DFT results

crystal	space group	system	functional	remark	ΔE relative to the P-1 ordered structure (0% unlike pairs) [meV atom⁻¹]
copper molybdenum selenide CuMoSe4	#1	P1 ordered phase, 67% dissimilar pairs	DFT (LDA)	doubtful: it includes the strain energy of another functional's geometry	30.04